Computed values

[PBEsol+U] double perovskite Ba2NiMoO6: static dielectric constant κ = 22.6
[hybrid DFT (HSE06)] rhombohedral Pb2ScNbO6 (R3): net spin moment = 0.00 μB/atom